Simulation summary

Ti4CN3 [Amm2] by SevenNet-l3i5 (machine-learned potential) => cell volume 163.7 Å³, number of atoms in the cell 16
CaZnTeS [R3m] by r²SCAN+rVV10 => cell volume (hexagonal axes, Z = 3) 357.7 Å³
Ba₃PdAs₂ [Pnma] by r2SCAN meta-GGA => cell volume 768.7 Å³, number of atoms in the cell 24
ZrSi₂O₆ [C222] by PET-OMat-S (machine-learned potential) => cell volume (18 atoms) 313.7 Å³
1T-PdSe2 [P-3m1] by r²SCAN+rVV10 => cell volume 59.64 Å³, number of formula units Z 1
LaP₃O₉ (lanthanum polyphosphate) [C222₁] by HSE06 hybrid DFT => cell volume 734.8 Å³, number of atoms in the cell 52
ZnRh₂ [Fd3̄m] by DFT (PBEsol) => cell volume 357.5 Å³, number of formula units Z 8
IrCoRhAl₄ [Amm2] by r2SCAN meta-GGA => cell volume 197.5 Å³, number of formula units Z 2